| Crystal | Space group | Case | Method | Remark | Result | measured |
|---|---|---|---|---|---|---|
| trigonal La3SbTe2 | P-3m1 | - | r2SCAN+rVV10 | - | elastic constant (C11) 99.1 GPa; elastic constant (C12) 31.4 GPa; elastic constant (C13) 48.7 GPa; elastic constant (C33) 80.5 GPa; elastic constant (C44) 51.0 GPa; elastic constant (C14) 24.7 GPa | - |
| monoclinic Ca4Nb2O9 | P2_1/c | - | r²SCAN | - | electron Frohlich coupling 3.47; electron polaron binding 253 meV; mean longitudinal polar phonon 69 meV | - |
| monoclinic BiGeTe3 | P2_1/m | - | r2SCAN+rVV10 | metallic, and in good metals electrons carry most of the heat | bulk over shear modulus 3.18; longitudinal sound speed 2.53 km/s; transverse sound speed 1.19 km/s; mean sound speed 1.34 km/s; Debye temperature 126 K; minimum lattice thermal conductivity 0.27 W/(m K) | - |
| triclinic AsSBr | P-1 | at p = 2 GPa | optB88-vdW | - | calculated band gap 1.25 eV | AsSBr (phase not stated) at ambient pressure: band gap 2.5 eV (thermal gap from conductivity, conductivity versus temperature) |